Simulation summary

HSE06 run on Sn0.619Zr0.381O2 (P42/mnm), random alloy finished: calculated fundamental gap including spin–orbit effects = 3.95 eV, calculated Eg bowing factor = -0.83 eV
r2SCAN run on GdOsB2 (Pnma) finished: calculated fundamental gap including spin–orbit effects = 0.00 eV
r2SCAN run on TaNb3Se2 (C2/m) finished: calculated fundamental gap including spin–orbit effects = 0.00 eV
HSE06 run on Ba4Pt2HfTiO12 (R-3m) finished: calculated fundamental gap including spin–orbit effects = 2.86 eV
HSE06 run on Sc2GeTe (P63/mmc) finished: calculated fundamental gap including spin–orbit effects = 0.00 eV
r2SCAN run on AgAu5Sb6 (C2/m) finished: calculated fundamental gap including spin–orbit effects = 0.00 eV
r2SCAN run on Ru2PdPt9 (P4/mmm) finished: calculated fundamental gap including spin–orbit effects = 0.00 eV
HSE06 run on Ca2BiO4 (Pbam) finished: calculated fundamental gap including spin–orbit effects = 0.00 eV